Crystal & Symmetry & Method & Result \\
\hline
C$_{17}$H$_{11}$N$_{3}$ & P-1 & r²SCAN+rVV10 & volume per atom 9.7 Å3/atom \\
Pd3SnO6 & Cmmm & r2SCAN meta-GGA & net magnetization 0.00 μB per atom \\
NpSr$_{2}$Na$_{3}$O$_{6}$ & C2/m & r2SCAN meta-GGA & formation energy per atom -2.67 eV/atom \\
RuAgNaF$_{6}$ & P-31c & r2SCAN meta-GGA & volume per atom 14.6 Å3/atom \\